DFT results

formula, symmetry, functional, remark, result
TaN(110)/1L-GaS, -, r2SCAN+rVV10 with HSE06 band edges, "the sheet didn't stay whole; this method failed a lab check: a barrier's change between two contacts, against spectra", electron barrier 1.071 eV; hole barrier 2.203 eV
MnPtNi₂, "P4/mmm, no. 123", PBEsol+SOC, -, "density of states within about 0.2 eV of the Fermi level 1.036 states/eV per atom; largest spin moment on one atom 3.247 μB; largest orbital moment on one atom, in size 0.073 μB"
BeGeAsP, "I2₁2₁2₁, no. 24", r2SCAN, -, "band centre from the valence band top (filled shells, As 4p) -3.21 eV; electrons per atom (filled shells, P 3p) 3.6; band centre from the valence band top (filled shells, P 3p) -3.48 eV"
La₆ZnGe, "I4/mmm, no. 139", r2SCAN, -, volume 31 Å³/atom